Task: estimate the DFT-PBEsol result for ordered Hf<sub>3</sub>Sc<sub>0.5</sub>In<sub>0.5</sub>N [Amm2].
Answer: formation energy -0.8 eV/atom

Q: What does DFT-r2SCAN give for Li5HF4 [R-3m]?
A: The formation energy is -2.6 eV/atom.

Task: estimate the DFT-r2SCAN result for the Ca-La-Pd compound CaLaPd [I4mm].
Answer: formation energy -0.5 eV/atom

Q: What does DFT-r2SCAN give for the Y-Ag-Bi compound Y<sub>5</sub>Ag<sub>2</sub>Bi [I4/mcm]?
A: The formation energy is -0.4 eV/atom.

Task: estimate the r²SCAN+rVV10 result for the Hf-Ru-Cu compound Hf<sub>3</sub>Ru<sub>2</sub>Cu [P4/mmm].
Answer: formation energy -0.6 eV/atom

Q: What does DFT-r2SCAN give for Na2CaCl4 [Pbam]?
A: The formation energy is -2.4 eV/atom.

Q: What does MACE-MPA-0 (machine-learned potential) give for Ca<sub>2</sub>Fe<sub>3</sub>CoSi<sub>2</sub>P<sub>2</sub> [C2]?
A: The formation energy is -0.7 eV/atom.

Task: estimate the DFT-r2SCAN result for gallium rhodium oxide (GaRh<sub>3</sub>O<sub>6</sub>) [P2/m].
Answer: formation energy -1.1 eV/atom

Task: estimate the DFT-r2SCAN result for TlIn<sub>5</sub>Zr<sub>2</sub>(BO<sub>3</sub>)<sub>8</sub> [R-3].
Answer: formation energy -2.5 eV/atom

Q: What does r²SCAN+U give for nickel manganese platinum oxide (NiMnPt<sub>2</sub>O<sub>6</sub>) [Cmmm]?
A: The formation energy is -1.1 eV/atom.

Task: estimate the DFT-r2SCAN result for barium titanium oxide (Ba<sub>3</sub>TiO<sub>5</sub>) [P4/nmm].
Answer: formation energy -3.0 eV/atom

Task: estimate the PET-OMat-S (machine-learned potential) result for Ga3AlN2Sb2 [Pm].
Answer: formation energy -0.1 eV/atom

Q: What does r²SCAN+U+rVV10 give for potassium sodium manganese chloride (KNaMnCl<sub>4</sub>) [P2<sub>1</sub>/m]?
A: The formation energy is -1.9 eV/atom.

Task: estimate the DFT-r2SCAN result for lanthanum iridium germanide (LaIr<sub>2</sub>Ge<sub>2</sub>) [P4/nmm].
Answer: formation energy -0.9 eV/atom

Q: What does r²SCAN+rVV10 give for iridium molybdenum telluride (IrMo<sub>3</sub>Te<sub>5</sub>) [Pmc2<sub>1</sub>]?
A: The formation energy is -0.2 eV/atom.

Task: estimate the DFT-r2SCAN result for Dion–Jacobson phase CsSr<sub>2</sub>Nb<sub>3</sub>O<sub>10</sub>.
Answer: formation energy -3.1 eV/atom